Computed values

Q: What does HSE06 give for a pair made of Al at the Ge position and Al at the Ge position (Al_Ge–Al_Ge) in α-quartz GeO2 (space group P3121)?
A: The spin magnetic moment in the -1 charge state is 1 μ_B and the spin magnetic moment in the -2 charge state is 0 μ_B.

Q: What does HSE06 give for Mg on Zn's site next to Na on Zn's site in wurtzite ZnO (space group P63mc) (remark: a level of Mg_Zn–Na_Zn(0) may be missing)?
A: The spin magnetic moment in the 0 charge state is 1 μ_B.

Q: What does HSE06 give for B at the Ge position (B_Ge) in zincblende SiGe (alloy with ordered site occupancy)?
A: The spin magnetic moment in the -1 charge state is 0 μ_B.

Task: estimate the HSE06 result for As on Si's site next to a vacancy of Si in α-quartz SiO2 (space group P3221).
Answer: spin magnetic moment in the 0 charge state 1 μ_B

Q: What does HSE06 give for a pair made of Al at the Zr position and Mg at the Zr position (Al_Zr–Mg_Zr) in monoclinic ZrO2 (space group P21/c) (remark: the host may rearrange around Al_Zr–Mg_Zr(-1))?
A: The spin magnetic moment in the -1 charge state is 0 μ_B.

Q: What does HSE06 give for a pair made of La at the Hf position and Ta at the Hf position (La_Hf–Ta_Hf) in HfZrO4 (space group Pc) (alloy with ordered site occupancy) (remark: some electrons of La_Hf–Ta_Hf(-3) may be the host's own)?
A: The spin magnetic moment in the -3 charge state is 1 μ_B.

Q: What does HSE06 give for Ca on Hf's site next to N on O's site in monoclinic HfO2 (space group P21/c) (remark: the host may rearrange around Ca_Hf–N_O(+5); Ca_Hf–N_O(+5) may not be converged)?
A: The spin magnetic moment in the +5 charge state is 0 μ_B.

Task: estimate the HSE06 result for a pair made of Al at the Y position and Si at the Y position (Al_Y–Si_Y) in cubic Y2O3 (remark: the host may rearrange around Al_Y–Si_Y(+3)).
Answer: spin magnetic moment in the +3 charge state 2 μ_B